First-principles data

According to PBEsol, fcc platinum has a unit cell volume of 60.14 Å³, a number of atoms in the cell of 4 and a volume per atom of 15.03 Å³.